Calculated properties

| compound | space group | case | method | mobility of electrons in the photodiode [cm²/(V s)] | mobility of holes in the photodiode [cm²/(V s)] |
|---|---|---|---|---|---|
| HfW2O8 | C2/c | wavelength: 193, thickness: 1200, diameter: 40, bias: 3, gap: HSE06, bands: semilocal | AMSET (on r²SCAN's bands) | 9.7 | 1.1 |